Computed values

* monoclinic In<sub>4</sub>PNAs<sub>2</sub> in Pm: PBEsol volume of the conventional unit cell 191.1 Å³, number of formula units Z 1
* MnIrSi in Pnma: r²SCAN conventional cell volume 170.6 Å³, number of formula units Z 4, volume per atom 14.22 Å³
* cubic WGaI<sub>6</sub> in F-43m: PBEsol+SOC conventional cell volume (32 atoms) 1256 Å³
* trigonal Ni<sub>2</sub>Cu in P-3m1: PBEsol cell volume (3 atoms) 31.96 Å³
* tetragonal V<sub>2</sub>CoRh in P4/mmm: r²SCAN cell volume V 50.56 Å³, number of atoms in the cell 4, volume per atom 12.64 Å³
* rhombohedral InPbTe in R-3m: LDA unit cell volume (hexagonal axes, Z = 6) 638.3 Å³
* Pt in Fm-3m: GFN1-xTB (tight binding) volume of the conventional unit cell 69.13 Å³, number of atoms in the cell 4
* tetragonal YBi<sub>2</sub>O<sub>4</sub>Br in P4/mmm: r²SCAN volume of the unit cell 139.5 Å³, number of atoms in the cell 8, volume per atom 17.44 Å³
* orthorhombic VRuNb<sub>2</sub>O<sub>8</sub> in Immm: PBEsol (remark: doubtful) unit-cell volume (Z = 2) 261.8 Å³
* Si in C2/m: Tersoff (force field) unit-cell volume (16 atoms) 337.1 Å³, volume per atom 21.07 Å³
* MgLaLuO4 in Aem2: r²SCAN unit cell volume 359.0 Å³, number of formula units Z 4
* hexagonal LaSF in P6<sub>3</sub>/mmc: AM05 unit cell volume (Z = 2) 114.1 Å³
* Co2In3AgCu4 in Amm2: MACE-MPA-0 (machine-learned potential) unit cell volume 313.7 Å³, number of formula units Z 2
* tetragonal Fe<sub>3</sub>Pd<sub>8</sub> in I4/mmm: r²SCAN cell volume 314.4 Å³, number of atoms in the cell 22
* tetragonal Co<sub>2</sub>HfV in P4/mmm: PBEsol unit-cell volume 53.91 Å³, number of formula units Z 1, volume per atom 13.48 Å³
* hexagonal BaAg<sub>2</sub>C<sub>4</sub> in P6/mmm: r²SCAN+rVV10 unit-cell volume (7 atoms) 134.8 Å³
* rhombohedral Ga<sub>2</sub>TeSe in R3m: PET-MAD-S 1.6+D3(BJ) (machine-learned potential) volume of the conventional unit cell (hexagonal axes) 325.7 Å³, number of formula units Z 3
* orthorhombic YNiSn in Pnma: PBE unit cell volume 246.6 Å³, number of atoms in the cell 12, volume per atom 20.55 Å³
* rhombohedral InAl<sub>4</sub>P<sub>5</sub> in R3m: PBEsol cell volume (hexagonal axes) 641.7 Å³, number of formula units Z 3
* cubic HfZrNiAl in F-43m: PBEsol unit cell volume 270.4 Å³, number of formula units Z 4
* cubic Ta<sub>3</sub>Ni in Pm-3n: EAM (force field) unit cell volume (8 atoms) 132.3 Å³, volume per atom 16.54 Å³
* tetragonal PdAu<sub>2</sub>Zn in P4mm: r²SCAN unit-cell volume (Z = 1) 63.23 Å³, volume per atom 15.81 Å³
* rhombohedral Ba<sub>8</sub>SrCaTi<sub>2</sub>Nb<sub>4</sub>O<sub>24</sub> in R-3m: r²SCAN volume of the conventional unit cell (hexagonal axes, 120 atoms) 1748 Å³
* ZnCdTi2O6 in R3, rhombohedral: PBE unit-cell volume (hexagonal axes) 343.8 Å³, number of formula units Z 3, volume per atom 11.46 Å³
* CdZn3S2Te2 in P3m1: PET-OMat-S+D3(BJ) (machine-learned potential) volume of the conventional unit cell 200.6 Å³, number of atoms in the cell 8
* Ti3Mo3C2N4 in P-3m1: PBEsol cell volume V 119.4 Å³, number of atoms in the cell 12, volume per atom 9.951 Å³
* monoclinic Au<sub>3</sub>Ag<sub>4</sub> in C2/m: r²SCAN+rVV10 unit-cell volume 244.2 Å³, number of formula units Z 2
* monoclinic GaNb<sub>3</sub>S<sub>6</sub> in Cm: HSE06 volume of the unit cell 384.6 Å³, number of formula units Z 2
* rhombohedral InTe in R3m: PBE+D3(BJ) volume of the unit cell (hexagonal axes) 422.1 Å³, number of formula units Z 6, volume per atom 35.17 Å³
* monoclinic MoWMn<sub>2</sub>Co<sub>4</sub>P<sub>4</sub> in Pm: PBEsol unit cell volume 136.5 Å³, number of formula units Z 1
* tetragonal Cs<sub>2</sub>BaBr<sub>4</sub> in I-42d: r²SCAN+rVV10 unit-cell volume 1074 Å³, number of formula units Z 4
* Sn2Pb2SSe3 in R3m: HSE06 unit cell volume (hexagonal axes) 666.4 Å³, number of formula units Z 3